Formula; Space group; Method; Lowest optical phonon at the zone centre (negative if imaginary) [cm⁻¹]
CuInSnTe4; I-4; HSE; 49.65